H at an interstitial site in benitoite-type KMgP3O9 (in the growth that favours it most) was studied in r2SCAN with HSE06 band edges, where its formation energy with Fermi level at valence band top (charge +1) equals -1.71 eV and its formation energy with Fermi level at valence band top (charge -1) equals 6.02 eV.
F on O's site in Sr6Sc2Al4O15 [C2] (site 4c at 0.07 0.61 0.69, in the growth that favours it most) was studied in r2SCAN with HSE06 band edges (remark: further charges may be stable), where its formation energy with Fermi level at valence band top (charge +1) equals -3.62 eV and its formation energy with Fermi level at valence band top (charge -1) equals 6.05 eV.
Within r2SCAN with HSE06 band edges, Sc substituting for Mg in Mg2Pt3O8 [No. 12] (in equilibrium with the phases into which the crystal would decompose) is found to have a formation energy with Fermi level at valence band top (charge +1) of 0.08 eV, a formation energy with Fermi level at valence band top (charge 0) of 2.08 eV and a formation energy with Fermi level at valence band top (charge -1) of 4.30 eV.
Within r2SCAN with HSE06 band edges, Al vacancy in CuAu-ordered GaAlAs2 [P-4m2] (in the growth that favours it most) (remark: further charges may be stable) is found to have a formation energy with Fermi level at valence band top (charge +1) of 2.65 eV, a formation energy with Fermi level at valence band top (charge -1) of 3.79 eV, a formation energy with Fermi level at valence band top (charge -2) of 4.43 eV and a formation energy with Fermi level at valence band top (charge -3) of 5.58 eV.
Within r2SCAN+rVV10 with HSE06 band edges, Sb on the Al site in Ga4AlSb5 [No. 160] (in the growth that favours it most) (remark: further charges may be stable) is found to have a formation energy with Fermi level at valence band top (charge +2) of 0.76 eV, a formation energy with Fermi level at valence band top (charge +1) of 0.96 eV and a formation energy with Fermi level at valence band top (charge 0) of 1.76 eV.
Within r2SCAN+rVV10 with HSE06 band edges, an As-site vacancy in BaAs2 [No. 7] (site 2a at 0.11 0.49 0.24, in the growth that favours it most) is found to have a formation energy with Fermi level at valence band top (charge +1) of 0.08 eV, a formation energy with Fermi level at valence band top (charge 0) of 0.73 eV and a formation energy with Fermi level at valence band top (charge -1) of 1.10 eV.
A S-site vacancy in C15H13ClN2O2S [No. 2] (in equilibrium with the phases into which the crystal would decompose) was studied in r2SCAN+rVV10 with HSE06 band edges, where its formation energy with Fermi level at valence band top (charge +1) equals 2.12 eV and its formation energy with Fermi level at valence band top (charge 0) equals 1.76 eV.
Within r2SCAN with HSE06 band edges, a Dy-site vacancy in DyBi2O4I [No. 123] (in the growth that favours it most) is found to have a formation energy with Fermi level at valence band top (charge +1) of 6.26 eV, a formation energy with Fermi level at valence band top (charge -2) of 6.87 eV and a formation energy with Fermi level at valence band top (charge -3) of 7.38 eV.
Within r2SCAN with HSE06 band edges, interstitial H in Ba2CaC6O6N6 [R-3] (in the growth that favours it most) is found to have a formation energy with Fermi level at valence band top (charge +1) of -1.98 eV, a formation energy with Fermi level at valence band top (charge 0) of 2.65 eV and a formation energy with Fermi level at valence band top (charge -1) of 5.57 eV.
Sb substituting for Te in Na2Te2O5 [No. 15] (site 8f at 0.19 0.41 0.45, in the growth that favours it most) was studied in r2SCAN with HSE06 band edges, where its formation energy with Fermi level at valence band top (charge +1) equals 1.40 eV, its formation energy with Fermi level at valence band top (charge 0) equals 1.69 eV and its formation energy with Fermi level at valence band top (charge -1) equals 3.16 eV.
Within r2SCAN with HSE06 band edges, a native Se interstitial in Zn4Se3S [No. 215] (in the growth that favours it most) is found to have a formation energy with Fermi level at valence band top (charge +2) of 1.79 eV, a formation energy with Fermi level at valence band top (charge +1) of 1.85 eV, a formation energy with Fermi level at valence band top (charge 0) of 2.43 eV and a formation energy with Fermi level at valence band top (charge -1) of 5.37 eV.
S substituting for N in Ag3NSeO3 [No. 161] (in equilibrium with the phases into which the crystal would decompose) was studied in r2SCAN with HSE06 band edges, where its formation energy with Fermi level at valence band top (charge +1) equals 1.26 eV, its formation energy with Fermi level at valence band top (charge 0) equals 2.21 eV and its formation energy with Fermi level at valence band top (charge -1) equals 3.56 eV.
A native Cd interstitial in CdZnSe2 [No. 122] (in the growth that favours it most) was studied in r2SCAN+rVV10 with HSE06 band edges (remark: further charges may be stable), where its formation energy with Fermi level at valence band top (charge +2) equals -0.55 eV and its formation energy with Fermi level at valence band top (charge +1) equals 1.14 eV.
N substituting for Te in Cd4TeSeS2 [No. 121] (in the growth that favours it most) was studied in r2SCAN+rVV10 with HSE06 band edges, where its formation energy with Fermi level at valence band top (charge +1) equals 3.88 eV, its formation energy with Fermi level at valence band top (charge 0) equals 3.60 eV and its formation energy with Fermi level at valence band top (charge -1) equals 3.70 eV.
Within r2SCAN+rVV10 with HSE06 band edges, La substituting for Ba in Ba4In2Te2Se5 [No. 127] (site 4g at 0.15 0.66 0, in the growth that favours it most) is found to have a formation energy with Fermi level at valence band top (charge +2) of -0.91 eV, a formation energy with Fermi level at valence band top (charge +1) of -1.30 eV and a formation energy with Fermi level at valence band top (charge -1) of 2.88 eV.
Cr on Zn's site in HgZnSe2 [Pna21] (in the growth that favours it most) was studied in r2SCAN+rVV10 with HSE06 band edges, where its formation energy with Fermi level at valence band top (charge +2) equals 0.23 eV, its formation energy with Fermi level at valence band top (charge +1) equals 0.45 eV, its formation energy with Fermi level at valence band top (charge 0) equals 1.25 eV and its formation energy with Fermi level at valence band top (charge -1) equals 2.82 eV.
Ge substituting for As in Ti2Ir2BiAs [No. 6] (site 1a at 0.99 0 0.51, in the growth that favours it most) was studied in r2SCAN with HSE06 band edges, where its formation energy with Fermi level at valence band top (charge 0) equals 0.03 eV and its formation energy with Fermi level at valence band top (charge -1) equals 0.04 eV.
F on O's site in KNa2BO3 [Pmmn] (site 2b at 0.25 0.75 0.96, in the growth that favours it most) was studied in r2SCAN with HSE06 band edges, where its formation energy with Fermi level at valence band top (charge +1) equals -1.57 eV, its formation energy with Fermi level at valence band top (charge 0) equals 2.38 eV and its formation energy with Fermi level at valence band top (charge -1) equals 6.84 eV.
Within r2SCAN with HSE06 band edges, In substituting for Cd in Cu2CdGeSe3S [No. 8] (in the growth that favours it most) is found to have a formation energy with Fermi level at valence band top (charge +1) of -0.23 eV and a formation energy with Fermi level at valence band top (charge 0) of 0.78 eV.
Na on the Pt site in Na2PtSe2 [No. 36] (in the growth that favours it most) was studied in r2SCAN with HSE06 band edges (remark: further charges may be stable), where its formation energy with Fermi level at valence band top (charge -1) equals 1.59 eV.
Cd on Ba's site in CaAl2Si2-type BaCd2As2 [P-3m1] (in the growth that favours it most) was studied in r2SCAN+rVV10 with HSE06 band edges, where its formation energy with Fermi level at valence band top (charge 0) equals 0.51 eV.
Within r2SCAN+rVV10 with HSE06 band edges, a Cd-site vacancy in Ag2CdSiTe2Se2 [No. 5] (in the growth that favours it most) is found to have a formation energy with Fermi level at valence band top (charge 0) of 1.68 eV, a formation energy with Fermi level at valence band top (charge -1) of 1.77 eV and a formation energy with Fermi level at valence band top (charge -2) of 2.15 eV.
Mg substituting for La in La3CuO2S3 [No. 62] (site 4c at 0.29 0.25 0.39, in the growth that favours it most) was studied in r2SCAN with HSE06 band edges (remark: further charges may be stable), where its formation energy with Fermi level at valence band top (charge 0) equals 1.56 eV and its formation energy with Fermi level at valence band top (charge -1) equals 1.68 eV.
Within r2SCAN with HSE06 band edges, Mg substituting for Ga in GaAl3N4 [No. 6] (in the growth that favours it most) (remark: further charges may be stable) is found to have a formation energy with Fermi level at valence band top (charge 0) of 2.05 eV and a formation energy with Fermi level at valence band top (charge -1) of 3.04 eV.